Calculated properties

Bi₂SSeI₂ in Pm, monoclinic by r2SCAN+D3(BJ) => unit cell volume 213.1 Å³, number of formula units Z 1
Ag₂CdGeSe₂Te₂ in C2, monoclinic by PBEsol => unit cell volume (16 atoms) 452.3 Å³
HfTaFe₂ in P4/mmm, tetragonal by r2SCAN => unit cell volume 59.40 Å³, number of atoms in the cell 4, volume per atom 14.85 Å³
KCoNiIn₉ in P6̄m2, hexagonal by LDA => unit cell volume 269.0 Å³, number of atoms in the cell 12
ordered Hf₀.₅Zr₀.₅Os in Fm3̄m, cubic by r2SCAN => unit cell volume 276.8 Å³, number of atoms in the cell 16
BaHg₂CoO₅ in I4/mcm, tetragonal by r2SCAN => unit cell volume (Z = 4) 513.4 Å³, volume per atom 14.26 Å³
W₂O₃S₃ in Cmmm, orthorhombic by PBEsol => unit cell volume (Z = 2) 299.6 Å³, volume per atom 18.72 Å³
Cu5Sn in F-43m by r2SCAN => unit cell volume 320.9 Å³, number of formula units Z 4
Li2MgF4 in Cmmm by SCAN+rVV10 => unit cell volume 136.0 Å³, number of formula units Z 2
CoScAlO₄ in Imma, orthorhombic by r2SCAN+U => unit cell volume (28 atoms) 299.6 Å³
NaCa₃Cd₄ in P4/mmm, tetragonal by r2SCAN => unit cell volume (8 atoms) 217.8 Å³, volume per atom 27.22 Å³
diamond-cubic Ge in Fd3̄m, cubic by Tersoff (force field) => unit cell volume (8 atoms) 181.0 Å³